Formula, Symmetry, System, Functional, Remark, Result
SrPtGa, P213, -, r²SCAN+rVV10, -, r2SCAN+rVV10 work of adhesion Wad with α-Al₂O₃(0001) 2.31 J m-2; wetting ratio on sapphire(0001) (r2SCAN+rVV10) 1.09
Pb2BrClF2, P4/nmm, -, r²SCAN+rVV10, -, calculated VBM–CBM gap 3.2 eV
BiSb5Se3Te6, P3m1, "neutral Se interstitial, 45-atom cell, from the pure elements", optB88-vdW, doubtful: it includes the strain energy of another functional's geometry, formation enthalpy 1.6 eV
RbNiRhCl6, P312, -, hybrid DFT (HSE06), -, calculated direct gap Eg^dir 3.63 eV
GeSi9C2, Pmm2, +0.8% uniaxial strain parallel to [100], hybrid DFT (HSE06), -, strain energy per atom 0.682 meV per atom; uniaxial tensile stress (negative in compression) 1.619 GPa
W(110) on MoN-ended MoN(11−20) (δ-MoN structure), -, -, r²SCAN+rVV10, -, interfacial work of separation 4.76 J m-2; adhesion work (no more than twice the surface energy of the metal) 4.76 J m-2; angle of contact 78 °; interfacial spacing d 2.07 Å
CrSb2, Pnnm, -, DFT (r2SCAN), -, reflectance at a wavelength of 450 nm 56 %; reflectance at a wavelength of 550 nm 54 %; reflectance at a wavelength of 633 nm 55 %; reflectance at a wavelength of 650 nm 55 %
Cs5BiMo4O16, C2/c, "Bi on Cs's site, site 4e at 0 0.06 0.25, in the growth that favours it most", r²SCAN with HSE06 band edges, further charges may be stable, formation energy E_f of the defect with charge +4 for a Fermi level at the top of the valence band -6.74 eV; formation energy E_f of the defect with charge +2 for a Fermi level at the top of the valence band -4.83 eV; formation energy E_f of the defect with charge +1 for a Fermi level at the top of the valence band -1.46 eV; formation energy E_f of the defect with charge 0 for a Fermi level at the top of the valence band 2.26 eV
CdSbS2Cl, Pnma, -, DFT (r2SCAN), -, αh 3.59; polaronic binding energy of a hole 102 meV; effective longitudinal optical phonon frequency 27 meV
Sc2FeGe2, C2/m, -, DFT (r2SCAN), "metallic, and in good metals electrons carry most of the heat", bulk/shear modulus ratio 1.58; longitudinal wave velocity 5.84 km/s; S-wave velocity VS 3.43 km/s; average sound velocity 3.80 km/s; Debye temperature 436 K; theoretical minimum κL 1.0 W m-1 K-1
ErZr3Hg4, Im-3m, -, DFT (r2SCAN), -, mass per unit volume 11.64 g/cm3; N(EF) 0.554 per eV per atom
alpha-quartz SiO2, -, "point defect Cd_Si, at the defect's most favorable μ limit", r²SCAN with HSE06 band edges, further charges may be stable, formation energy E_f of the defect with charge -1 for a Fermi level at the top of the valence band 7.65 eV; formation energy E_f of the defect with charge -2 for a Fermi level at the top of the valence band 11.96 eV
glassy SbSe (atomic ratio Sb:Se = 50:50), -, -, r²SCAN+rVV10, a learned potential made the glass; this method failed its lab check; its conductivities tend to be low, κAF at room temperature 0.170 W m-1 K-1; thermal diffusivity a (T = 300 K) 0.130 mm²/s
La2RhIn8, P4/mmm, -, DFT (r2SCAN), -, elastic shear modulus 37.0 GPa; modulus of elasticity 93.4 GPa; Poisson's ratio (μ) 0.26; mass per unit volume 7.78 g/cm3; K 65.1 GPa; elastic anisotropy (universal index) 0.01
P63/m Si3N4(0001) on P-3m1 SnS2(0001), -, -, r²SCAN+rVV10 with HSE06 band edges, -, hole barrier from the film into the substrate 1.47 eV; electron barrier from the substrate into the film 4.98 eV
"I-42d AgAlTe2(110) on I-42d AgGaTe2(110), fit 4", -, -, r²SCAN+rVV10, -, interfacial work of separation 0.31 J m-2; minimum film–substrate interatomic distance 2.53 Å; potential energy step across the interfacial dipole layer -0.14 eV